{"formula": "trigonal MoOF", "sg": "#156", "xc": "r²SCAN+U+rVV10 and HSE06", "remark": "signs depend on the cell's orientation", "piezoelectric polarisation per unit strain, e15 [C/m2]": 0.13, "piezoelectric polarisation per unit strain, e22 [C/m2]": -0.13, "piezoelectric polarisation per unit strain, e31 [C/m2]": 0.16, "piezoelectric polarisation per unit strain, e33 [C/m2]": 0.24}
{"formula": "orthorhombic SnO", "sg": "#19", "xc": "r²SCAN", "remark": "signs depend on the cell's orientation", "piezoelectric polarisation per unit strain, e14 [C/m2]": -0.19, "piezoelectric polarisation per unit strain, e25 [C/m2]": -0.38, "piezoelectric polarisation per unit strain, e36 [C/m2]": -0.12}
{"formula": "MgNiAl4O8", "sg": "R3m", "xc": "r²SCAN+U and HSE06", "remark": "signs depend on the cell's orientation", "piezoelectric polarisation per unit strain, e15 [C/m2]": -0.21, "piezoelectric polarisation per unit strain, e22 [C/m2]": 0.26, "piezoelectric polarisation per unit strain, e31 [C/m2]": -0.12, "piezoelectric polarisation per unit strain, e33 [C/m2]": 0.39}
{"formula": "hexagonal Na6ZnS4", "sg": "#186", "xc": "r²SCAN", "remark": "signs depend on the cell's orientation", "piezoelectric polarisation per unit strain, e15 [C/m2]": 0.11, "piezoelectric polarisation per unit strain, e31 [C/m2]": 0.17, "piezoelectric polarisation per unit strain, e33 [C/m2]": -0.44}
{"formula": "monoclinic Sb2O2(CO3)", "sg": "#8", "xc": "r²SCAN+rVV10 and r²SCAN", "remark": "signs depend on the cell's orientation", "piezoelectric polarisation per unit strain, e31 [C/m2]": 0.72, "piezoelectric polarisation per unit strain, e32 [C/m2]": 0.45, "piezoelectric polarisation per unit strain, e33 [C/m2]": 1.54, "piezoelectric polarisation per unit strain, e35 [C/m2]": -0.02}
{"formula": "MgZnO2", "sg": "I-42d", "xc": "r²SCAN", "remark": "signs depend on the cell's orientation", "piezoelectric polarisation per unit strain, e14 [C/m2]": 0.79, "piezoelectric polarisation per unit strain, e36 [C/m2]": 0.77}
{"formula": "tetragonal PtCrTaO6", "sg": "#102", "xc": "PBEsol+U", "remark": "signs depend on the cell's orientation", "piezoelectric polarisation per unit strain, e15 [C/m2]": -0.07, "piezoelectric polarisation per unit strain, e31 [C/m2]": -0.20, "piezoelectric polarisation per unit strain, e33 [C/m2]": -0.60}
{"formula": "orthorhombic MgSnAsP", "sg": "#24", "xc": "r²SCAN+rVV10 and r²SCAN", "remark": "signs depend on the cell's orientation", "piezoelectric polarisation per unit strain, e14 [C/m2]": 0.11, "piezoelectric polarisation per unit strain, e25 [C/m2]": 0.11, "piezoelectric polarisation per unit strain, e36 [C/m2]": 0.10}
{"formula": "LaMgMnSnO6", "sg": "Pc", "xc": "r²SCAN+U and HSE06", "remark": "signs depend on the cell's orientation", "piezoelectric polarisation per unit strain, e11 [C/m2]": 0.03, "piezoelectric polarisation per unit strain, e12 [C/m2]": -0.24, "piezoelectric polarisation per unit strain, e13 [C/m2]": -0.57, "piezoelectric polarisation per unit strain, e15 [C/m2]": -0.14, "piezoelectric polarisation per unit strain, e24 [C/m2]": -0.10, "piezoelectric polarisation per unit strain, e26 [C/m2]": -0.35}
{"formula": "La11Y5O24", "sg": "C2", "xc": "r²SCAN", "remark": "signs depend on the cell's orientation", "piezoelectric polarisation per unit strain, e34 [C/m2]": 0.07, "piezoelectric polarisation per unit strain, e36 [C/m2]": -0.01}
{"formula": "Sr3Co2O5Cl2", "sg": "Imm2", "xc": "r²SCAN+U and HSE06", "remark": "signs depend on the cell's orientation", "piezoelectric polarisation per unit strain, e15 [C/m2]": 0.29, "piezoelectric polarisation per unit strain, e24 [C/m2]": -0.28, "piezoelectric polarisation per unit strain, e31 [C/m2]": 0.64, "piezoelectric polarisation per unit strain, e32 [C/m2]": -0.09, "piezoelectric polarisation per unit strain, e33 [C/m2]": 1.06}
{"formula": "orthorhombic ordered BaHf0.75Ti0.25O3", "sg": "#38", "xc": "r²SCAN", "remark": "signs depend on the cell's orientation", "piezoelectric polarisation per unit strain, e15 [C/m2]": 0.33, "piezoelectric polarisation per unit strain, e24 [C/m2]": 0.82, "piezoelectric polarisation per unit strain, e31 [C/m2]": -0.11, "piezoelectric polarisation per unit strain, e32 [C/m2]": 0.58, "piezoelectric polarisation per unit strain, e33 [C/m2]": 1.00}
{"formula": "BiSb3Te6", "sg": "Cm", "xc": "r²SCAN+rVV10 and r²SCAN", "remark": "signs depend on the cell's orientation", "piezoelectric polarisation per unit strain, e11 [C/m2]": -0.08, "piezoelectric polarisation per unit strain, e12 [C/m2]": 0.02, "piezoelectric polarisation per unit strain, e13 [C/m2]": -0.05, "piezoelectric polarisation per unit strain, e15 [C/m2]": 0.02, "piezoelectric polarisation per unit strain, e24 [C/m2]": -0.27, "piezoelectric polarisation per unit strain, e26 [C/m2]": -0.17}
{"formula": "orthorhombic Ag3PSe4", "sg": "#31", "xc": "r²SCAN", "remark": "signs depend on the cell's orientation", "piezoelectric polarisation per unit strain, e15 [C/m2]": 0.01, "piezoelectric polarisation per unit strain, e24 [C/m2]": 0.15, "piezoelectric polarisation per unit strain, e31 [C/m2]": 0.00, "piezoelectric polarisation per unit strain, e32 [C/m2]": 0.18, "piezoelectric polarisation per unit strain, e33 [C/m2]": -0.37}
{"formula": "CuPt-ordered GaAs0.5P0.5", "xc": "r²SCAN", "remark": "signs depend on the cell's orientation", "piezoelectric polarisation per unit strain, e15 [C/m2]": 0.12, "piezoelectric polarisation per unit strain, e22 [C/m2]": 0.16, "piezoelectric polarisation per unit strain, e31 [C/m2]": 0.12, "piezoelectric polarisation per unit strain, e33 [C/m2]": -0.22}
{"formula": "monoclinic Fe5Si3O12", "sg": "#9", "xc": "r²SCAN+U and HSE06", "remark": "signs depend on the cell's orientation", "piezoelectric polarisation per unit strain, e11 [C/m2]": 0.31, "piezoelectric polarisation per unit strain, e12 [C/m2]": 0.07, "piezoelectric polarisation per unit strain, e13 [C/m2]": 0.05, "piezoelectric polarisation per unit strain, e15 [C/m2]": 0.03, "piezoelectric polarisation per unit strain, e24 [C/m2]": -0.03, "piezoelectric polarisation per unit strain, e26 [C/m2]": 0.06}
{"formula": "triclinic MgV3O6", "sg": "#1", "xc": "r²SCAN+U and HSE06", "remark": "signs depend on the cell's orientation", "piezoelectric polarisation per unit strain, e21 [C/m2]": 0.22, "piezoelectric polarisation per unit strain, e22 [C/m2]": -0.16, "piezoelectric polarisation per unit strain, e23 [C/m2]": 0.21, "piezoelectric polarisation per unit strain, e24 [C/m2]": 0.31, "piezoelectric polarisation per unit strain, e25 [C/m2]": 0.12, "piezoelectric polarisation per unit strain, e26 [C/m2]": -0.30}
{"formula": "BaFe2(PO4)2", "sg": "P1", "xc": "r²SCAN+U and HSE06", "remark": "signs depend on the cell's orientation", "piezoelectric polarisation per unit strain, e21 [C/m2]": -0.04, "piezoelectric polarisation per unit strain, e22 [C/m2]": -0.03, "piezoelectric polarisation per unit strain, e23 [C/m2]": -0.04, "piezoelectric polarisation per unit strain, e24 [C/m2]": -0.23, "piezoelectric polarisation per unit strain, e25 [C/m2]": -0.03, "piezoelectric polarisation per unit strain, e26 [C/m2]": 0.21}
{"formula": "cubic Cs3(NH3)4F3", "sg": "#220", "xc": "r²SCAN", "remark": "signs depend on the cell's orientation", "piezoelectric polarisation per unit strain, e14 [C/m2]": 0.05}
{"formula": "tetragonal AgIn3P2Se2", "sg": "#115", "xc": "r²SCAN+rVV10 and r²SCAN", "remark": "signs depend on the cell's orientation", "piezoelectric polarisation per unit strain, e15 [C/m2]": 0.18, "piezoelectric polarisation per unit strain, e31 [C/m2]": 0.15}
{"formula": "AlVMoO6", "sg": "P42nm", "xc": "r²SCAN+U and HSE06", "remark": "signs depend on the cell's orientation", "piezoelectric polarisation per unit strain, e15 [C/m2]": 0.05, "piezoelectric polarisation per unit strain, e31 [C/m2]": 0.29, "piezoelectric polarisation per unit strain, e33 [C/m2]": 0.79}
{"formula": "triclinic ordered Ba0.5Ca1.5Si5O3N6", "sg": "#1", "xc": "r²SCAN", "remark": "signs depend on the cell's orientation", "piezoelectric polarisation per unit strain, e11 [C/m2]": 0.08, "piezoelectric polarisation per unit strain, e12 [C/m2]": 0.75, "piezoelectric polarisation per unit strain, e13 [C/m2]": 0.01, "piezoelectric polarisation per unit strain, e14 [C/m2]": -1.37, "piezoelectric polarisation per unit strain, e15 [C/m2]": -0.02, "piezoelectric polarisation per unit strain, e16 [C/m2]": -0.07}
{"formula": "C5H11KO8S", "sg": "P21", "xc": "r²SCAN+rVV10 and r²SCAN", "remark": "signs depend on the cell's orientation", "piezoelectric polarisation per unit strain, e34 [C/m2]": -0.18, "piezoelectric polarisation per unit strain, e36 [C/m2]": 0.05}
{"formula": "monoclinic ordered AgGaTe1.5S0.5", "sg": "#5", "xc": "r²SCAN+rVV10 and r²SCAN", "remark": "signs depend on the cell's orientation", "piezoelectric polarisation per unit strain, e34 [C/m2]": 0.06, "piezoelectric polarisation per unit strain, e36 [C/m2]": 0.08}